Within r2SCAN+rVV10, dipalladium silicide (Pd2Si) (space group P-62m) is found to have a formation energy of -0.7 eV/atom. Experimentally, it has a formation enthalpy of -240 kJ/mol (298 K). the (11-20) YNi4GaAl2 surface (space group R-3m) (film 10.0 angstroms in thickness) was studied in SevenNet-l3i5 (machine-learned potential), where its surface energy per unit area equals 1.3 J m-2. Within r2SCAN, ZnSnF4 (space group C2/c) is found to have a hydrostatic pressure coefficient of the energy gap of -15.9 meV/GPa, a calculated hydrostatic deformation potential of the gap (dE_g/dlnV) of 0.34 eV, a calculated hydrostatic deformation potential of the lowest direct gap (dE/d ln V) of 0.10 eV and a bulk modulus under hydrostatic loading of 21.3 GPa. Hg3S2 (space group Fdd2) was studied in r2SCAN+rVV10 shifted to the HSE06 gap, where its refractive index n (λ → ∞) equals 2.81, its optical dielectric constant equals 7.92, its refractive index at 589 nm equals 3.26, its long-wavelength Δn equals 0.221, its Δn at 589 nm equals 0.403 and its energy at which direct absorption first reaches 1 per micrometre equals 2.18 eV. Within MACE-MPA-0 (machine-learned potential), Cs2CdGeS4 (space group I-4) is found to have a G_VRH of 8.62 GPa, a polycrystalline Young's modulus (Hill) of 22.96 GPa, a second-order elastic constant C11 of 49.17 GPa, a second-order elastic constant C12 of 21.18 GPa, a second-order elastic constant C13 of 15.26 GPa and a second-order elastic constant C33 of 22.10 GPa. Within r2SCAN, monoclinic wolframite scandium orthoniobate is found to have a ρ of 4.781 g cm⁻³, a mean nearest-neighbor separation of 1.944 Å, a lattice parameter along the a axis of 4.828 Å, a lattice parameter b of 5.695 Å, a c of 5.101 Å and a lattice parameter β (conventional cell) of 91.13 °. Within HSE06, AcTc2O8I (space group P-3m1) is found to have a calculated E_gap of 2.3 eV. zircon-type scandium orthovanadate (space group I4_1/amd) was studied in r2SCAN, where its me* equals 1.13 m_0.